CeRuAsH (P4/nmm, No. 129) was studied in r2SCAN, where its formation enthalpy equals -0.9 eV per atom.

BaLa$_{2}$F$_{8}$ (C2/m, No. 12) was studied in r2SCAN, where its formation enthalpy equals -4.4 eV per atom.

Within r²SCAN+rVV10, C$_{12}$H$_{12}$BBrCdN$_{8}$ (P4/n, No. 85) is found to have a formation enthalpy of -0.1 eV per atom.

PrSi$_{2}$P$_{6}$ (Cmc2$_{1}$, No. 36) was studied in r2SCAN, where its formation enthalpy equals -0.5 eV per atom.

Within r²SCAN+rVV10, RbAg$_{2}$ICl$_{6}$ (P1, No. 1) is found to have a formation enthalpy of -0.8 eV per atom.

MnFeAl4 (P4/mmm) was studied in r²SCAN+rVV10, where its formation enthalpy equals -0.2 eV per atom.

Zr$_{2}$Ti$_{4}$NbN$_{7}$ (Immm, No. 71) was studied in SevenNet-l3i5 (machine-learned potential), where its formation enthalpy equals -1.6 eV per atom.

ordered In$_{0.5}$Al$_{0.5}$As$_{0.75}$Sb$_{0.25}$ (R3m, No. 160) was studied in rev-vdW-DF2, where its formation enthalpy equals -0.3 eV per atom.

Within r²SCAN+rVV10, Sr$_{3}$SnS$_{4}$ (Pmmm, No. 47) is found to have a formation enthalpy of -2.0 eV per atom.

Within r²SCAN+U, Sr$_{2}$Cu$_{3}$O$_{4}$Cl$_{2}$ (I4/mmm, No. 139) is found to have a formation enthalpy of -1.8 eV per atom.

Within HSE06+D3, α-cesium antimony chloride (P321, No. 150) is found to have a formation enthalpy of -1.6 eV per atom.

Within r²SCAN+rVV10, PtSnO (P-1) is found to have a formation enthalpy of -1.1 eV per atom.